According to PBEsol, TaVSe5 (Pm) has a volume of the unit cell (7 atoms) of 194.0 Å³ and a volume per atom of 27.71 Å³.

At the r2SCAN+rVV10 level, BaPd₂Zn₂ (Fddd) shows a volume of the unit cell (Z = 8) of 865.2 Å³ and a volume per atom of 21.63 Å³.

According to PBE, WGe₂ (I4/mmm) has a volume of the unit cell (Z = 2) of 92.54 Å³.

At the LAK level, ZrSiO₄ (Cmmm) shows a volume of the unit cell (12 atoms) of 125.4 Å³.

According to r2SCAN, CaBe2Ge2-type TbIr₂Si₂ has a volume of the unit cell (10 atoms) of 165.9 Å³.

At the r2SCAN+U level, Gd₃CuO₆ (Amm2) shows a volume of the unit cell (20 atoms) of 288.6 Å³.

At the HSEsol level, GaNbO4 (P2/c) shows a volume of the unit cell of 123.8 Å³ and a number of formula units Z of 2.

According to r2SCAN-L, ScAlSi (Cmcm) has a volume of the unit cell (12 atoms) of 204.2 Å³.

At the PBEsol level, Nb2MnFe3 (P63/mmc) shows a volume of the unit cell of 149.5 Å³, a number of formula units Z of 2 and a volume per atom of 12.46 Å³.

According to r2SCAN, Y6Ru5Ga (Immm) has a volume of the unit cell of 480.7 Å³ and a number of formula units Z of 2.

At the GFN1-xTB (tight binding) level, SnSi₅Ge₆ (Pm) shows a volume of the unit cell of 285.4 Å³, a number of atoms in the cell of 12 and a volume per atom of 23.78 Å³.

According to r2SCAN+rVV10, AgZnAuSiTe4 (I-4) has a volume of the unit cell of 464.5 Å³ and a number of formula units Z of 2.

According to r2SCAN+U+rVV10, CsAgFe₂Br₈ (P3̄) has a volume of the unit cell (Z = 1) of 376.4 Å³.

According to vdW-DF, Ba3WSe6 (Fm-3m) has a volume of the unit cell (40 atoms) of 1411 Å³.

At the BLYP level, tetragonal Fe₂B (I4/mcm) shows a volume of the unit cell (Z = 4) of 112.4 Å³ and a volume per atom of 9.370 Å³.

At the SCAN+rVV10 level, Hg₂SnPbS₂ (Pm) (remark: doubtful: this method may have relaxed the cell to another structure than the given one) shows a volume of the unit cell (Z = 1) of 163.3 Å³.